We ran DFT-r2SCAN on CuAu-ordered copper indium sulfide (space group P-4m2) and found that its volume of the conventional unit cell (Z = 1) is 84.81 Å³ and its volume per atom is 21.20 Å³. When Ag3Al (space group R-3m) is calculated with MACE-MPA-0 (machine-learned potential), the volume of the conventional unit cell (hexagonal axes) is 208.5 Å³ and the number of atoms in the cell is 12.